Simulation summary

HSE06 + spin-orbit coupling predicts that rhombohedral AgBiIn$_4$S$_8$ (R3m) has a 600 K conductivity-to-relaxation-time ratio (undoped) of 0.017 ×10¹⁸ per Ω m s and a 900 K conductivity-to-relaxation-time ratio (undoped) of 0.22 ×10¹⁸ per Ω m s.
HSE06 + spin-orbit coupling predicts that monoclinic Ga$_2$Se$_5$ (C2/m) has a 900 K conductivity-to-relaxation-time ratio (undoped) of 0.00014 ×10¹⁸ per Ω m s.
HSE06 + spin-orbit coupling gives Ge3SeS2 (P21/m) a 600 K conductivity-to-relaxation-time ratio (undoped) of 0.0011 ×10¹⁸ per Ω m s and a 900 K conductivity-to-relaxation-time ratio (undoped) of 0.035 ×10¹⁸ per Ω m s.
r2SCAN + spin-orbit coupling predicts that orthorhombic Li$_2$PdO$_2$ (Immm) has a 900 K conductivity-to-relaxation-time ratio (undoped) of 0.0011 ×10¹⁸ per Ω m s.
r2SCAN + spin-orbit coupling gives hexagonal HfAuGa (P-6m2) (remark: The undoped crystal's own electrons and holes change the coefficient by 10 μV/K or more up to 10²¹ per cm³ at 300 K, up to 10²¹ at 600 K and up to 10²¹ at 900 K, and the second set's often at heavier doping and lower temperature too. Those values, of which some even have their sign reversed, hang on the overlap, and on giving electrons and holes the same relaxation time. HSE06 gives these bands no gap) a 300 K conductivity-to-relaxation-time ratio (undoped) of 110 ×10¹⁸ per Ω m s, a 600 K conductivity-to-relaxation-time ratio (undoped) of 110 ×10¹⁸ per Ω m s and a 900 K conductivity-to-relaxation-time ratio (undoped) of 110 ×10¹⁸ per Ω m s.
r2SCAN + spin-orbit coupling gives AgZnInTe3 (Cm) (remark: The undoped crystal's own electrons and holes change the coefficient by 10 μV/K or more up to 10¹⁸ per cm³ at 600 K and up to 10¹⁹ at 900 K, and the second set's often at heavier doping and lower temperature too. Those values hang on the gap, and on giving electrons and holes the same relaxation time. r2SCAN usually makes a gap too narrow. HSE06 gives these bands a gap of 0.87 eV) an undoped conductivity-to-relaxation-time ratio in the third most conductive principal direction at 300 K of 5.7e-05 ×10¹⁸ per Ω m s, an undoped conductivity-to-relaxation-time ratio in the third most conductive principal direction at 600 K of 0.019 ×10¹⁸ per Ω m s and an undoped conductivity-to-relaxation-time ratio in the third most conductive principal direction at 900 K of 0.16 ×10¹⁸ per Ω m s.
r2SCAN + spin-orbit coupling gives orthorhombic Li$_3$RhH$_4$ (Cmcm) (remark: The undoped crystal's own electrons and holes change the coefficient by 10 μV/K or more up to 10¹⁹ per cm³ at 600 K and up to 10²⁰ at 900 K, and the second set's often at heavier doping and lower temperature too. Those values, of which some even have their sign reversed, hang on the gap, and on giving electrons and holes the same relaxation time. r2SCAN usually makes a gap too narrow. HSE06 gives these bands a gap of 1.00 eV) a σ$_{aa}$/τ at zero doping and T = 300 K of 0.0013 ×10¹⁸ per Ω m s, a σ$_{aa}$/τ at zero doping and T = 600 K of 0.52 ×10¹⁸ per Ω m s, a σ$_{aa}$/τ at zero doping and T = 900 K of 4.6 ×10¹⁸ per Ω m s, an undoped electrical conductivity over relaxation time along the b axis at 300 K of 0.00010 ×10¹⁸ per Ω m s, an undoped electrical conductivity over relaxation time along the b axis at 600 K of 0.035 ×10¹⁸ per Ω m s and an undoped electrical conductivity over relaxation time along the b axis at 900 K of 0.28 ×10¹⁸ per Ω m s.
r2SCAN + spin-orbit coupling predicts that orthorhombic Ag$_2$HgGeTe$_2$Se$_2$ (Fmm2) (remark: The undoped crystal's own electrons and holes change the coefficient by 10 μV/K or more up to 10¹⁹ per cm³ at 300 K, up to 10²⁰ at 600 K and up to 10²⁰ at 900 K, and the second set's often at heavier doping and lower temperature too. Those values, of which some even have their sign reversed, hang on the overlap, and on giving electrons and holes the same relaxation time. r2SCAN can close a real gap. HSE06 gives these bands a gap of 0.20 eV) has a σ$_{aa}$/τ at zero doping and T = 300 K of 1.2 ×10¹⁸ per Ω m s, a σ$_{aa}$/τ at zero doping and T = 600 K of 4.2 ×10¹⁸ per Ω m s, a σ$_{aa}$/τ at zero doping and T = 900 K of 9.0 ×10¹⁸ per Ω m s, an undoped electrical conductivity over relaxation time along the b axis at 300 K of 0.76 ×10¹⁸ per Ω m s, an undoped electrical conductivity over relaxation time along the b axis at 600 K of 2.4 ×10¹⁸ per Ω m s and an undoped electrical conductivity over relaxation time along the b axis at 900 K of 4.9 ×10¹⁸ per Ω m s.
r2SCAN + spin-orbit coupling predicts that orthorhombic Cd$_2$OS (Cmc2$_1$) (remark: The undoped crystal's own electrons and holes change the coefficient by 10 μV/K or more up to 10¹⁸ per cm³ at 600 K and up to 10¹⁹ at 900 K, and the second set's often at heavier doping and lower temperature too. Those values, of which some even have their sign reversed, hang on the gap, and on giving electrons and holes the same relaxation time. r2SCAN usually makes a gap too narrow. HSE06 gives these bands a gap of 1.06 eV) has a σ$_{aa}$/τ at zero doping and T = 300 K of 0.00033 ×10¹⁸ per Ω m s, a σ$_{aa}$/τ at zero doping and T = 600 K of 0.089 ×10¹⁸ per Ω m s, a σ$_{aa}$/τ at zero doping and T = 900 K of 0.68 ×10¹⁸ per Ω m s, an undoped electrical conductivity over relaxation time along the b axis at 300 K of 0.00023 ×10¹⁸ per Ω m s, an undoped electrical conductivity over relaxation time along the b axis at 600 K of 0.062 ×10¹⁸ per Ω m s and an undoped electrical conductivity over relaxation time along the b axis at 900 K of 0.48 ×10¹⁸ per Ω m s.
r2SCAN + spin-orbit coupling gives triclinic RuSi$_4$P$_4$ (P1) an electrical conductivity per relaxation time σ/τ of the undoped material in its most conductive direction at 900 K of 0.00068 ×10¹⁸ per Ω m s, an undoped electrical conductivity over relaxation time along the second principal axis at 900 K of 0.00036 ×10¹⁸ per Ω m s and an undoped conductivity-to-relaxation-time ratio in the third most conductive principal direction at 900 K of 0.00026 ×10¹⁸ per Ω m s.
r2SCAN + spin-orbit coupling predicts that orthorhombic HgCd$_2$Se$_2$S (Cmc2$_1$) (remark: The undoped crystal's own electrons and holes change the coefficient by 10 μV/K or more up to 10¹⁸ per cm³ at 600 K and up to 10¹⁹ at 900 K, and the second set's often at heavier doping and lower temperature too. Those values, of which some even have their sign reversed, hang on the gap, and on giving electrons and holes the same relaxation time. r2SCAN usually makes a gap too narrow. HSE06 gives these bands a gap of 1.11 eV) has a σ$_{aa}$/τ at zero doping and T = 600 K of 0.0075 ×10¹⁸ per Ω m s, a σ$_{aa}$/τ at zero doping and T = 900 K of 0.11 ×10¹⁸ per Ω m s, an undoped electrical conductivity over relaxation time along the b axis at 600 K of 0.0079 ×10¹⁸ per Ω m s, an undoped electrical conductivity over relaxation time along the b axis at 900 K of 0.11 ×10¹⁸ per Ω m s, a relaxation-time-normalized electrical conductivity of the undoped crystal parallel to the c axis at 600 K of 0.0084 ×10¹⁸ per Ω m s and a relaxation-time-normalized electrical conductivity of the undoped crystal parallel to the c axis at 900 K of 0.12 ×10¹⁸ per Ω m s.
r2SCAN + spin-orbit coupling predicts that trigonal SrGaGeH (P3m1) (remark: The undoped crystal's own electrons and holes change the coefficient by 10 μV/K or more up to 10¹⁸ per cm³ at 900 K, and the second set's often at heavier doping and lower temperature too. Those values hang on the gap, and on giving electrons and holes the same relaxation time. r2SCAN usually makes a gap too narrow. HSE06 gives these bands a gap of 0.97 eV) has a σ$_{aa}$/τ at zero doping and T = 600 K of 0.0049 ×10¹⁸ per Ω m s, a σ$_{aa}$/τ at zero doping and T = 900 K of 0.12 ×10¹⁸ per Ω m s, a relaxation-time-normalized electrical conductivity of the undoped crystal parallel to the c axis at 600 K of 0.0013 ×10¹⁸ per Ω m s and a relaxation-time-normalized electrical conductivity of the undoped crystal parallel to the c axis at 900 K of 0.032 ×10¹⁸ per Ω m s.
HSE06 + spin-orbit coupling gives rhombohedral zirconium(IV) sulfide (ZrS$_2$) (R-3m) a 900 K conductivity-to-relaxation-time ratio (undoped) of 0.00073 ×10¹⁸ per Ω m s.
r2SCAN + spin-orbit coupling predicts that Ba2SnTe2S2 (P21/m) (remark: The undoped crystal's own electrons and holes change the coefficient by 10 μV/K or more up to 10¹⁸ per cm³ at 900 K, and the second set's often at heavier doping and lower temperature too. Those values hang on the gap, and on giving electrons and holes the same relaxation time. r2SCAN usually makes a gap too narrow. HSE06 gives these bands a gap of 1.30 eV) has an electrical conductivity per relaxation time σ/τ of the undoped material in its most conductive direction at 600 K of 0.00092 ×10¹⁸ per Ω m s, an electrical conductivity per relaxation time σ/τ of the undoped material in its most conductive direction at 900 K of 0.036 ×10¹⁸ per Ω m s, an undoped electrical conductivity over relaxation time along the second principal axis at 600 K of 0.00045 ×10¹⁸ per Ω m s, an undoped electrical conductivity over relaxation time along the second principal axis at 900 K of 0.015 ×10¹⁸ per Ω m s, an undoped conductivity-to-relaxation-time ratio in the third most conductive principal direction at 600 K of 0.00023 ×10¹⁸ per Ω m s and an undoped conductivity-to-relaxation-time ratio in the third most conductive principal direction at 900 K of 0.0081 ×10¹⁸ per Ω m s.
r2SCAN + spin-orbit coupling predicts that orthorhombic Ag$_2$HgGeTe$_2$S$_2$ (Fmm2) (remark: The undoped crystal's own electrons and holes change the coefficient by 10 μV/K or more up to 10¹⁹ per cm³ at 300 K, up to 10²⁰ at 600 K and up to 10²⁰ at 900 K, and the second set's often at heavier doping and lower temperature too. Those values, of which some even have their sign reversed, hang on the overlap, and on giving electrons and holes the same relaxation time. r2SCAN can close a real gap. HSE06 gives these bands a gap of 0.43 eV) has a σ$_{aa}$/τ at zero doping and T = 300 K of 0.91 ×10¹⁸ per Ω m s, a σ$_{aa}$/τ at zero doping and T = 600 K of 2.9 ×10¹⁸ per Ω m s, a σ$_{aa}$/τ at zero doping and T = 900 K of 6.7 ×10¹⁸ per Ω m s, an undoped electrical conductivity over relaxation time along the b axis at 300 K of 0.84 ×10¹⁸ per Ω m s, an undoped electrical conductivity over relaxation time along the b axis at 600 K of 2.4 ×10¹⁸ per Ω m s and an undoped electrical conductivity over relaxation time along the b axis at 900 K of 4.9 ×10¹⁸ per Ω m s.
r2SCAN + spin-orbit coupling predicts that tetragonal HoBi$_2$O$_4$Br (P4/mmm) has a σ$_{aa}$/τ at zero doping and T = 900 K of 0.00034 ×10¹⁸ per Ω m s and a relaxation-time-normalized electrical conductivity of the undoped crystal parallel to the c axis at 900 K of 0.00020 ×10¹⁸ per Ω m s.
r2SCAN + spin-orbit coupling predicts that orthorhombic BaYCuSe$_3$ (Cmcm) (remark: The undoped crystal's own electrons and holes change the coefficient by 10 μV/K or more up to 10¹⁸ per cm³ at 900 K, and the second set's often at heavier doping and lower temperature too. Those values hang on the gap, and on giving electrons and holes the same relaxation time. r2SCAN usually makes a gap too narrow. HSE06 gives these bands a gap of 1.68 eV) has a σ$_{aa}$/τ at zero doping and T = 600 K of 7.1e-05 ×10¹⁸ per Ω m s, a σ$_{aa}$/τ at zero doping and T = 900 K of 0.0062 ×10¹⁸ per Ω m s, an undoped electrical conductivity over relaxation time along the b axis at 600 K of 2.9e-05 ×10¹⁸ per Ω m s, an undoped electrical conductivity over relaxation time along the b axis at 900 K of 0.0025 ×10¹⁸ per Ω m s, a relaxation-time-normalized electrical conductivity of the undoped crystal parallel to the c axis at 600 K of 3.2e-05 ×10¹⁸ per Ω m s and a relaxation-time-normalized electrical conductivity of the undoped crystal parallel to the c axis at 900 K of 0.0027 ×10¹⁸ per Ω m s.
HSE06 + spin-orbit coupling predicts that orthorhombic Y$_3$WB$_7$ (Cmcm) has a σ$_{aa}$/τ at zero doping and T = 300 K of 52 ×10¹⁸ per Ω m s, a σ$_{aa}$/τ at zero doping and T = 600 K of 69 ×10¹⁸ per Ω m s, a σ$_{aa}$/τ at zero doping and T = 900 K of 88 ×10¹⁸ per Ω m s, an undoped electrical conductivity over relaxation time along the b axis at 300 K of 36 ×10¹⁸ per Ω m s, an undoped electrical conductivity over relaxation time along the b axis at 600 K of 41 ×10¹⁸ per Ω m s and an undoped electrical conductivity over relaxation time along the b axis at 900 K of 47 ×10¹⁸ per Ω m s.
r2SCAN + spin-orbit coupling predicts that orthorhombic barium ditelluride (BaTe$_2$) (Pnma) (remark: The undoped crystal's own electrons and holes change the coefficient by 10 μV/K or more up to 10¹⁸ per cm³ at 600 K and up to 10¹⁹ at 900 K, and the second set's often at heavier doping and lower temperature too. Those values, of which some even have their sign reversed, hang on the gap, and on giving electrons and holes the same relaxation time. r2SCAN usually makes a gap too narrow. HSE06 gives these bands a gap of 0.76 eV) has a relaxation-time-normalized electrical conductivity of the undoped crystal parallel to the c axis at 300 K of 1.8e-05 ×10¹⁸ per Ω m s, a relaxation-time-normalized electrical conductivity of the undoped crystal parallel to the c axis at 600 K of 0.012 ×10¹⁸ per Ω m s and a relaxation-time-normalized electrical conductivity of the undoped crystal parallel to the c axis at 900 K of 0.11 ×10¹⁸ per Ω m s.
r2SCAN + spin-orbit coupling gives tetragonal CaCu$_2$P$_2$ (I4/mmm) (remark: The undoped crystal's own electrons and holes change the coefficient by 10 μV/K or more up to 10²¹ per cm³ at 300 K, up to 10²¹ at 600 K and up to 10²¹ at 900 K, and the second set's often at heavier doping and lower temperature too. Those values, of which some even have their sign reversed, hang on the overlap, and on giving electrons and holes the same relaxation time. r2SCAN can close a real gap) a σ$_{aa}$/τ at zero doping and T = 300 K of 160 ×10¹⁸ per Ω m s, a σ$_{aa}$/τ at zero doping and T = 600 K of 160 ×10¹⁸ per Ω m s, a σ$_{aa}$/τ at zero doping and T = 900 K of 170 ×10¹⁸ per Ω m s, a relaxation-time-normalized electrical conductivity of the undoped crystal parallel to the c axis at 300 K of 170 ×10¹⁸ per Ω m s, a relaxation-time-normalized electrical conductivity of the undoped crystal parallel to the c axis at 600 K of 190 ×10¹⁸ per Ω m s and a relaxation-time-normalized electrical conductivity of the undoped crystal parallel to the c axis at 900 K of 210 ×10¹⁸ per Ω m s.
r2SCAN + spin-orbit coupling predicts that orthorhombic Nb(S$_2$)(P$_2$S$_6$) (Cmce) (remark: The undoped crystal's own electrons and holes change the coefficient by 10 μV/K or more up to 10¹⁸ per cm³ at 900 K, and the second set's often at heavier doping and lower temperature too. Those values hang on the gap, and on giving electrons and holes the same relaxation time. r2SCAN usually makes a gap too narrow. HSE06 gives these bands a gap of 2.25 eV; The holes are so heavy that they may hop rather than move in bands, which the calculation assumes) has a 900 K conductivity-to-relaxation-time ratio (undoped) of 0.00030 ×10¹⁸ per Ω m s.
r2SCAN + spin-orbit coupling gives orthorhombic Ba$_5$In$_4$Te$_4$S$_7$ (Imm2) a 900 K conductivity-to-relaxation-time ratio (undoped) of 0.00018 ×10¹⁸ per Ω m s.
r2SCAN + spin-orbit coupling gives tetragonal Ca$_4$SbPO (I4mm) a σ$_{aa}$/τ at zero doping and T = 900 K of 0.0011 ×10¹⁸ per Ω m s and a relaxation-time-normalized electrical conductivity of the undoped crystal parallel to the c axis at 900 K of 0.00020 ×10¹⁸ per Ω m s.
HSE06 + spin-orbit coupling predicts that hexagonal BaGaAsO (P6$_3$mc) has a σ$_{aa}$/τ at zero doping and T = 900 K of 0.00043 ×10¹⁸ per Ω m s.